DFT results

r²SCAN+rVV10 shifted to the HSE06 gap predicts that C16H10N4 (C2) has an index of refraction for b-polarized light (589 nm) of 1.74, a n (λ = 589 nm, E at 19° to c) of 2.15 and a n(589 nm) at 34° from the a axis of 2.29.